DFT results

crystal  space group  functional  result  expt.
La6Ga2NF  Fm-3m  r2SCAN+rVV10  formation energy relative to the convex hull 56 meV atom⁻¹; E_coh per atom 4.92 eV per atom; total density of states (TDOS) at E_F 0.58 per eV per atom; γ_band 13.7 mJ/(mol K²); volumetric mass density 6.57 g/cm3  -
monoclinic Fe2SbSe3  Pm  r2SCAN  formation energy relative to the convex hull 157 meV atom⁻¹; E_coh per atom 3.45 eV per atom; total density of states (TDOS) at E_F 0.56 per eV per atom; γ_band 7.86 mJ/(mol K²); volumetric mass density 6.42 g/cm3; SOC-corrected formation energy -0.204 eV per atom  -
monoclinic Ag5Br8  C2/m  r2SCAN+rVV10  formation energy relative to the convex hull 18 meV atom⁻¹; E_coh per atom 2.47 eV per atom; total density of states (TDOS) at E_F 0.56 per eV per atom; γ_band 17.2 mJ/(mol K²); volumetric mass density 5.67 g/cm3  -
Sc4Ni2InGe4  C2/m  r2SCAN  formation energy relative to the convex hull 0.0 meV atom⁻¹; E_coh per atom 4.74 eV per atom; total density of states (TDOS) at E_F 0.28 per eV per atom; γ_band 7.2 mJ/(mol K²); volumetric mass density 6.13 g/cm3  -
monoclinic Rb2UNpN4  P2/m  r2SCAN  formation energy relative to the convex hull 0.0 meV atom⁻¹; E_coh per atom 4.92 eV per atom; total density of states (TDOS) at E_F 0.28 per eV per atom; γ_band 5.20 mJ/(mol K²); volumetric mass density 8.01 g/cm3; SOC-corrected formation energy -1.151 eV per atom  -
MgAu5  P-62m  r2SCAN  formation energy relative to the convex hull 20 meV atom⁻¹; E_coh per atom 3.40 eV per atom; total density of states (TDOS) at E_F 0.26 per eV per atom; γ_band 3.72 mJ/(mol K²); volumetric mass density 16.01 g/cm3; SOC-corrected formation energy -0.262 eV per atom  -
tetragonal SrRuSi3  I4mm  r2SCAN  formation energy relative to the convex hull 105 meV atom⁻¹; E_coh per atom 4.87 eV per atom; total density of states (TDOS) at E_F 0.41 per eV per atom; γ_band 4.80 mJ/(mol K²); volumetric mass density 4.99 g/cm3  -
MgCu4Al8  I4/mmm  r2SCAN  formation energy relative to the convex hull 51 meV atom⁻¹; E_coh per atom 3.69 eV per atom; total density of states (TDOS) at E_F 0.23 per eV per atom; γ_band 7.0 mJ/(mol K²); volumetric mass density 4.28 g/cm3  -
tetragonal Mn2NiIr9  P4/mmm  r2SCAN  formation energy relative to the convex hull 47 meV atom⁻¹; E_coh per atom 6.40 eV per atom; total density of states (TDOS) at E_F 0.90 per eV per atom; γ_band 25.4 mJ/(mol K²); volumetric mass density 19.06 g/cm3; SOC-corrected formation energy -0.141 eV per atom  -
monoclinic In2HfS3  P2_1/m  r2SCAN+rVV10  formation energy relative to the convex hull 32 meV atom⁻¹; E_coh per atom 4.64 eV per atom; total density of states (TDOS) at E_F 0.019 per eV per atom; γ_band 0.24 mJ/(mol K²); volumetric mass density 5.76 g/cm3; SOC-corrected formation energy -1.101 eV per atom  -
orthorhombic TaGe  Immm  r2SCAN  formation energy relative to the convex hull 89 meV atom⁻¹; E_coh per atom 6.16 eV per atom; total density of states (TDOS) at E_F 0.21 per eV per atom; γ_band 1.00 mJ/(mol K²); volumetric mass density 12.13 g/cm3; SOC-corrected formation energy -0.253 eV per atom  -
tetragonal Ag2AuSb  P4/mmm  r2SCAN  formation energy relative to the convex hull 94 meV atom⁻¹; E_coh per atom 2.89 eV per atom; total density of states (TDOS) at E_F 0.30 per eV per atom; γ_band 2.80 mJ/(mol K²); volumetric mass density 11.49 g/cm3; SOC-corrected formation energy 0.047 eV per atom  -
tetragonal Ti5TaAl4  P4/mmm  r2SCAN  formation energy relative to the convex hull 89 meV atom⁻¹; E_coh per atom 4.87 eV per atom; total density of states (TDOS) at E_F 0.61 per eV per atom; γ_band 14.3 mJ/(mol K²); volumetric mass density 5.32 g/cm3; SOC-corrected formation energy -0.297 eV per atom  -
hexagonal YAgIn  P-6m2  r2SCAN  formation energy relative to the convex hull 12 meV atom⁻¹; E_coh per atom 3.63 eV per atom; total density of states (TDOS) at E_F 0.64 per eV per atom; γ_band 4.53 mJ/(mol K²); volumetric mass density 7.32 g/cm3  -
cubic MgTiAg2  Fm-3m  r2SCAN  formation energy relative to the convex hull 117 meV atom⁻¹; E_coh per atom 3.05 eV per atom; total density of states (TDOS) at E_F 0.55 per eV per atom; γ_band 5.16 mJ/(mol K²); volumetric mass density 6.82 g/cm3  -
hexagonal LaCo4Ga  P6/mmm  r2SCAN  formation energy relative to the convex hull 96 meV atom⁻¹; E_coh per atom 4.41 eV per atom; total density of states (TDOS) at E_F 0.71 per eV per atom; γ_band 10.08 mJ/(mol K²); volumetric mass density 8.06 g/cm3  -
monoclinic La2InGe  P2_1/m  r2SCAN  formation energy relative to the convex hull 42 meV atom⁻¹; E_coh per atom 4.34 eV per atom; total density of states (TDOS) at E_F 0.42 per eV per atom; γ_band 3.96 mJ/(mol K²); volumetric mass density 6.43 g/cm3  -
monoclinic La3Co2Ge4  C2/m  r2SCAN  formation energy relative to the convex hull 34 meV atom⁻¹; E_coh per atom 4.77 eV per atom; total density of states (TDOS) at E_F 0.52 per eV per atom; γ_band 11.07 mJ/(mol K²); volumetric mass density 7.06 g/cm3  -
cubic Mn23C6  Fm-3m  r2SCAN  formation energy relative to the convex hull 94 meV atom⁻¹; E_coh per atom 4.12 eV per atom; total density of states (TDOS) at E_F 0.38 per eV per atom; γ_band 25.8 mJ/(mol K²); volumetric mass density 7.34 g/cm3  density = 7.53 g/cm³ (X-ray density)
orthorhombic Ca3Zn8  Immm  r2SCAN  formation energy relative to the convex hull 30 meV atom⁻¹; E_coh per atom 1.91 eV per atom; total density of states (TDOS) at E_F 0.51 per eV per atom; γ_band 13.2 mJ/(mol K²); volumetric mass density 4.79 g/cm3  -
orthorhombic GdRhZn  Pnma  r2SCAN  formation energy relative to the convex hull 0.0 meV atom⁻¹; E_coh per atom 4.36 eV per atom; total density of states (TDOS) at E_F 0.47 per eV per atom; γ_band 3.30 mJ/(mol K²); volumetric mass density 9.51 g/cm3  -
Ti6AgBi  Amm2  r2SCAN  formation energy relative to the convex hull 56 meV atom⁻¹; E_coh per atom 4.21 eV per atom; total density of states (TDOS) at E_F 0.72 per eV per atom; γ_band 13.52 mJ/(mol K²); volumetric mass density 6.91 g/cm3; SOC-corrected formation energy -0.039 eV per atom  -
monoclinic RhPdGe2  P2_1/m  r2SCAN  formation energy relative to the convex hull 0.0 meV atom⁻¹; E_coh per atom 4.84 eV per atom; total density of states (TDOS) at E_F 0.33 per eV per atom; γ_band 3.12 mJ/(mol K²); volumetric mass density 9.43 g/cm3  -
tetragonal Cr2NiPt9  P4/mmm  r2SCAN  formation energy relative to the convex hull 6 meV atom⁻¹; E_coh per atom 5.48 eV per atom; total density of states (TDOS) at E_F 1.24 per eV per atom; γ_band 35.2 mJ/(mol K²); volumetric mass density 18.1 g/cm3; SOC-corrected formation energy -0.241 eV per atom  -